DFT results

rutile GeO₂ (P4₂/mnm, No. 136) / MACE-MPA-0 (machine-learned potential) / unit cell volume: 58.37 Å³ / number of formula units Z: 2
MoMnAs (P-43m, No. 215) / r2SCAN+rVV10 / unit cell volume: 182.5 Å³ / number of atoms in the cell: 12
CaHfSb₂ (R-3m, No. 166) / r2SCAN+rVV10 / unit cell volume (hexagonal axes, Z = 3): 331.1 Å³
TiSn3O8 (Immm) / rigid-ion Morse (force field) / unit cell volume: 278.2 Å³ / number of formula units Z: 2 / volume per atom: 11.59 Å³